Simulation summary

According to r2SCAN, the Ti$_{3}$ZnN(1 3 0) surface (#63) has a work function of 3.95 eV.
At the PBEsol level, the Ti$_{5}$N$_{2}$(1 1 2) surface (#15) shows a work function of 4.07 eV.
At the r2SCAN level, the MnCoZn$_{2}$(1 0 0) surface (#139) shows a work function of 4.20 eV.
At the r2SCAN level, the YMg$_{4}$Cu(1 0 0) surface (#65) shows a work function of 3.36 eV.
According to r2SCAN, the TaFeCoGa(1 0 0) surface (#216) (terminated by a half-occupied layer of FeCo over TaGa) has a work function of 4.21 eV.
At the HISS level, the MgSc$_{5}$Ni$_{4}$(1 1 0) surface (#123) (film thickness 6.7 Å) shows a work function of 3.49 eV.
According to PBEsol, the (001) surface of K2VBr6 (C2/m) (11.8 Å film) has a work function of 5.43 eV.
According to PBEsol, the (100) surface of NiAg2Al4 (I4mm) (4.3 Å film) has a work function of 4.36 eV.